First-principles data

* Ba3MgGa (Cmcm): r2SCAN+rVV10 mean Bader basin volume (Ba) 39.2 Å³, mean Bader basin volume (Mg) 41.9 Å³, mean Bader basin volume (Ga) 48.3 Å³
* Ge1 Si1 (P-3m1, #164), +1.5% biaxial strain in the (0001) plane, other dimensions held: hybrid DFT (HSE06) calculated smallest direct gap 0.603 eV, energy relative to the unstrained cell 5.959 meV/atom, mean in-plane stress, positive in tension 3.139 GPa
* B1 La3 O9 W1 (P6_3, #173): DFT (r2SCAN) (remark: without LO-TO splitting) top optical phonon 1285 cm-1
* Fe2 K3 Na1 O8 (P-3m1, #164): DFT (r2SCAN) energy of formation -1.55 eV/atom
* S2 Sn1 Zr1 (R-3m, #166): DFT (r2SCAN) wavelength (dip in reflectance) 520 nm, reflectance (dip in reflectance) 31 %
* karrooite (MgTi2O5) (Cmcm, #63), point defect Li_Mg, in the growth that favours it most: r2SCAN with HSE06 band edges (remark: further charges may be stable) formation energy with Fermi level in mid gap 0.64 eV
* Ni2PuO6 (Pnnm): r2SCAN+U sizes of spin moments (with spin-orbit coupling, Ni) 1.42 μB, sizes of spin moments (with spin-orbit coupling, Pu) 1.26 μB, net spin moment (with spin-orbit coupling) 3.95 μB per formula unit
* S4 Sc5 Si1 (I4/m, #87): DFT (r2SCAN) states at the Fermi level per eV per atom of its element (Sc 3d) 0.68, states at the Fermi level per eV per atom of its element (Si 3p) 0.11, states at the Fermi level per eV per atom of its element (S 3p) 0.057
* film of amorphous P0.7Ti0.3O2.35 on Ge7Sn: dielectric-dependent PBE0 (remark: a learned potential made the glass; this method failed its lab check) calculated insulator gap 6.182 eV
* Hf1 Sc1 Zr2 (R3m, #160): DFT (r2SCAN) width of hyperbolic range 0.00 eV, mean interband ε2 from 800 to 2500 nm 45
* Li4 Pa1 S8 Sc3 (R-3m, #166): DFT (r2SCAN) resistivity times mean free path along worst axis 46.5 ×10⁻¹⁶ Ω m²
* sillenite-type Bi12GeO20: SCAN isotropic shear modulus 34.4 GPa, isotropic Young's modulus 87.5 GPa, isotropic Poisson's ratio 0.270, elastic constant C11 129 GPa, elastic constant C12 30.7 GPa, elastic constant C13 30.7 GPa; vs measured: shear modulus = 32 GPa, Young's modulus = 82 GPa, Poisson's ratio = 0.28, C11 = 128 GPa (single crystal, 300 K), C12 = 30.5 GPa (single crystal, constant electric field)
* F4 In2 Zn1 (P2_1/m, #11): r2SCAN+rVV10 energy above hull 119 meV/atom, cohesive energy 3.59 eV/atom, density 5.35 g/cm³
* delafossite YCuO2 (R-3m, #166), electrons: HSE06 with spin–orbit coupling Seebeck coefficient at 300 K (doping 1e+18 per cm³) -552 μV/K, Seebeck coefficient at 300 K (doping 1e+19 per cm³) -355 μV/K, Seebeck coefficient at 300 K (doping 1e+20 per cm³) -170 μV/K, Seebeck coefficient at 300 K (doping 1e+21 per cm³) -49 μV/K
* amorphous W71Al29: DFT (r2SCAN) (remark: a learned potential made the glass; some cells are partly ordered; this method failed its lab check) total thermal conductivity at 300 K 4.64 W/(m K), electronic thermal conductivity at 300 K 4.17 W/(m K), vibrational thermal conductivity at 300 K 0.47 W/(m K)
* Ba1 Fe2 Se4 (I4/m, #87): DFT (r2SCAN) field gradient Vzz (Ba) 7.41 ×10²¹ V/m², field gradient's asymmetry (Ba) 0.00, quadrupole coupling size (Ba) 42.3 MHz, highest NQR line (Ba) 21.2 MHz, field gradient Vzz (Fe) -1.85 ×10²¹ V/m², field gradient's asymmetry (Fe) 0.00
* Ca6 Ga1 In1 O2 (Fm-3m, #225), at 2 GPa: hybrid DFT (HSE06) lowest optical phonon at the zone centre (negative if imaginary) 53.45 cm⁻¹
* Br2 Cl1 K3 (P-3m1, #164), at 2 GPa: DD-RSH-CAM calculated smallest direct gap 8.157 eV
* MoRu3Al2 (P4/mmm), (101) surface, 8.5 Å film: DFT-PBEsol surface energy 3.08 J/m2
* Cu1 Zn3 (Pmmn, #59): DFT (r2SCAN) reflectance (450 nm) 67 %, reflectance (550 nm) 58 %, reflectance (633 nm) 42 %, reflectance (650 nm) 36 %
* pseudobrookite Sc2TiO5: HSE06, of the electrons alone, at long wavelengths birefringence 0.060, refractive index 2.015
* Ge1 O4 Si1 (P3_121, #152), at 600 K: DFT (r2SCAN) frequency below which heat is carried (50%) 57 cm-1, frequency below which heat is carried (90%) 173 cm-1
* O4 Sr1 Y2 (Fd-3m, #227), point defect V_Y: r2SCAN with HSE06 band edges zero phonon line (electron capture at charge -2) 3.39 eV, relaxation energy (electron capture at charge -2) 1.11 eV, mean phonon energy (electron capture at charge -2) 42 meV, lower bound on the Huang Rhys factor (electron capture at charge -2) 26.3, classical barrier to nonradiative capture (electron capture at charge -2) 1.17 eV, emission peak if radiative (electron capture at charge -2) 2.28 eV
* Rh1 Ru2 Zr3 (P4/mmm, #123): DFT (r2SCAN) resistivity times mean free path along worst axis 14.8 ×10⁻¹⁶ Ω m²
* TiPd8Ge2 (C2/m): DFT (r2SCAN) interband ε2 (3 eV) 15, interband ε2 (5 eV) 6.6
* P4/mmm CoPt(001) on Pnma Cr3C2(001): r2SCAN+rVV10 shortest distance across 2.33 Å
* Co1 In1 Pd1 Sc1 (F-43m, #216): DFT (r2SCAN) energy of formation -0.57 eV/atom
* Dy3AgGeS7 (P63), Ag vacancy: r2SCAN with HSE06 band edges unpaired electrons (charge 0) 1, unpaired electrons (charge -1) 0.00
* Ac2 Al4 Au3 Ge1 (P-4m2, #115): DFT (r2SCAN) interband ε2 (3 eV) 16, interband ε2 (5 eV) 6.2
* Cu2CdSnTe2S2 (Fmm2), Cd vacancy, in the growth that favours it most: r2SCAN+rVV10 with HSE06 band edges formation energy with Fermi level at valence band top (charge 0) 1.31 eV, formation energy with Fermi level at valence band top (charge -1) 1.34 eV, formation energy with Fermi level at valence band top (charge -2) 1.46 eV
* Fe1 Ga1 (Pm-3m, #221): rSCAN density of states within about 0.2 eV of the Fermi level 0.994 states/eV per atom, mean Fermi velocity 3.636 10⁵ m/s, spin polarisation near the Fermi level -72.63 %, largest spin moment on one atom 2.371 μB
* Au3 Bi2 Sb1 (Cmcm, #63): r2SCAN+rVV10 states at the Fermi level 0.43 per eV per atom